| Formula | Space group | System | Functional | Result |
|---|---|---|---|---|
| hexagonal intermetallic RuIr(11-20) | P-6m2, hexagonal | d_slab = 5.4 Å | rev-vdW-DF2 | density of states within about 0.2 eV of the Fermi level 1.433 states/eV per atom |
| tetragonal intermetallic Ba2Mg | I4/mmm, tetragonal | - | WC | density of states within about 0.2 eV of the Fermi level 1.247 states/eV per atom; mean Fermi velocity 3.307 10⁵ m/s |